First-principles data

Crystal	Symmetry	Theory	Unit cell volume [Å³]	Number of atoms in the cell
LaIrGeN	P4/nmm, #129	HSE	138.5	8